DFT results

RhTe2–WS2 monolayer interface
functional: r²SCAN+rVV10 with HSE06 band edges
remark: this method failed a lab check: a barrier's change between two contacts, against spectra
Φ_Bn: 1.069 eV
Φ_Bp: 0.997 eV

Th2ZrO6 (C2/c), O vacancy
functional: r²SCAN, against HSE06's band edges
acceptor level above the VBM: 5.01 eV

BP (111)B (F-43m)/4H SiC (0001)A heterojunction
functional: r²SCAN+rVV10 with HSE06 band edges
valence band offset E_v(BP) − E_v(SiC): 1.15 eV
conduction band offset E_c(BP) − E_c(SiC): -0.0389 eV

orthorhombic Mg6Ag5Bi (Immm, no. 71)
functional: r²SCAN
hyperbolic window width: 0.00 eV
absorptive part ε_2 of the interband dielectric function averaged from 800 to 2500 nm: 58

tetragonal Ba2HfO4 (I4/mmm, no. 139), substitutional K impurity at the Ba site (K_{Ba})
functional: r²SCAN with HSE06 band edges
zero-phonon line for electron capture in charge state 0: 4.04 eV
lattice reorganization energy λ (e⁻ capture, initial q = 0): 1.08 eV
average vibrational quantum for electron capture by a centre of charge 0: 42 meV
lower-bound Huang-Rhys factor for capture of an electron by the defect with charge 0: 25.9
classical NMP barrier (e⁻ capture, initial charge state 0): 2.03 eV
luminescence peak if a centre of charge 0 captures an electron radiatively: 2.96 eV

aluminum titanium oxide glass (Ti/(Al+Ti) = 0.08)
functional: r²SCAN with HSE06's shift
remark: a learned potential made the glass
computed E_Tauc: 4.366 eV
refractive index n at λ = 633 nm: 1.731

monoclinic La2ScAlO6 (P21/c, no. 14), Sc-site vacancy (V_{Sc}), in the growth environment that most promotes this defect
functional: r²SCAN with HSE06 band edges
remark: further charges may be stable
E_form (E_F at midgap): -0.43 eV

La2YbS4 (I-42d)
functional: r²SCAN
S quadrupolar coupling magnitude: 2.62 MHz
position of the highest-frequency peak in the sulfur NQR spectrum: 1.45 MHz

GaP (110) (F-43m)/CuGaS2 (110) (I-42d) heterojunction
functional: r²SCAN+rVV10 with HSE06 band edges
valence band offset E_v(GaP) − E_v(CuGaS2): 0.274 eV
conduction band offset E_c(GaP) − E_c(CuGaS2): 0.303 eV

CaCu2Ge2 (I4/mmm)
functional: r²SCAN
absorption cross section per particle volume (C_abs/V) for a small sphere immersed in water, 400 to 700 nm: 17 μm²/μm³
absorption cross section per particle volume (C_abs/V) for a small sphere immersed in water, 700 to 1350 nm: 11 μm²/μm³

cubic YPd2Sn (Fm-3m, no. 225)
functional: r²SCAN
ρ_max/ρ_min over crystal directions in r2SCAN: 1.00
electrical resistivity due to phonon scattering at 77 K, calculated with Ziman's formula and the r2SCAN functional: 24.75 μΩ·cm
phonon-limited (1/ρ)(dρ/dT) at room temperature from r2SCAN: 0.336 % per K
Drude mean free time of electrons at room temperature from the r2SCAN functional: 2.3 fs
ħω_p (r²SCAN): 4.56 eV

tetragonal EuSc2O4I (P4/mmm, no. 123)
functional: MACE-MPA-0 (machine-learned potential)
mean atomic volume: 17.2 Å³/atom